{"compound": "ScAu2Ga7", "space_group": "I4/mmm", "method": "SevenNet-0 (machine-learned potential)", "unit cell volume (Z = 2) [Å³]": 378.6}
{"compound": "Ba₄SbP", "space_group": "P4/mmm", "method": "LDA", "conventional cell volume [Å³]": 230.4, "number of formula units Z": 1}